DFT results

compound, theory, remark, vibrational entropy S_vib at 300 K [k_B per atom], ZPVE [meV atom⁻¹]
amorphous Fe37B32Co31, r²SCAN, a learned potential made the glass, 2.69, 56.0
"amorphous ZrO2-Al2O3-TiO2-SiO2 (24.3 mol% TiO2, 19.7 mol% SiO2 and 15.6 mol% Al2O3, balance ZrO2)", r2SCAN+rVV10, a learned potential made the glass, 1.95, 81.7
amorphous Si0.81Al0.19O0.76N0.76, r2SCAN+rVV10, a learned potential made the glass, 1.41, 106
"amorphous Al2O3-Y2O3-HfO2 (36.1 mol% HfO2 and 23.8 mol% Y2O3, balance Al2O3)", r2SCAN+rVV10, a learned potential made the glass, 2.09, 76.4
"amorphous Ga2O3-MgO (45 mol% MgO, balance Ga2O3)", r2SCAN+rVV10, a learned potential made the glass, 2.21, 71.6
"amorphous SnO2-ZnO-GeO2 (28 mol% ZnO and 20 mol% GeO2, balance SnO2)", r2SCAN+rVV10, a learned potential made the glass, 2.41, 69.0
amorphous Zr54Ca46, r²SCAN, a learned potential made the glass; the alloy has partly unmixed, 4.99, 22.6
amorphous Fe51Co34Zr15, r²SCAN, a learned potential made the glass, 3.72, 34.5
amorphous Hf93Al7 oxide, r2SCAN+rVV10, a learned potential made the glass, 2.39, 68.9
amorphous Si51Li33B16 oxide, r2SCAN+rVV10, a learned potential made the glass, 1.73, 102
amorphous Ge25Ga20As6Se49, r2SCAN+rVV10, a learned potential made the glass, 4.64, 27.8
"amorphous Ta2O5-Al2O3-ZrO2 (25 mol% Al2O3 and 14.8 mol% ZrO2, balance Ta2O5)", r2SCAN+rVV10, a learned potential made the glass, 2.27, 76.0
"amorphous BaO-TiO2-TeO2 (34 mol% BaO and 7 mol% TiO2, balance TeO2)", r2SCAN+rVV10, a learned potential made the glass, 3.27, 56.7
amorphous Si60B40 oxynitride with 46% N, r2SCAN+rVV10, a learned potential made the glass, 1.37, 119
amorphous Co75P13Fe12, r²SCAN, a learned potential made the glass; some cells are partly ordered, 3.45, 38.7
amorphous Al0.76Hf0.17Si0.07O1.43N0.12, r2SCAN+rVV10, a learned potential made the glass, 1.71, 88.0